Computed values

Task: estimate the hybrid DFT (HSE06) result for Mg on Ga's site next to a vacancy of Ga in wurtzite GaN [P63mc] (remark: Mg_Ga–v_Ga can rearrange into a lower defect).
Answer: E_bind (Mg_{Ga} (q = -1) + V_{Ga} (q = 0) ⇌ (Mg_{Ga}–V_{Ga}) (q = -1), > 0 is attractive) 0.04 eV, E_bind (Mg_{Ga} (q = -1) + V_{Ga} (q = -1) ⇌ (Mg_{Ga}–V_{Ga}) (q = -2), > 0 is attractive) -0.21 eV and E_bind (Mg_{Ga} (q = -1) + V_{Ga} (q = -2) ⇌ (Mg_{Ga}–V_{Ga}) (q = -3), > 0 is attractive) -0.57 eV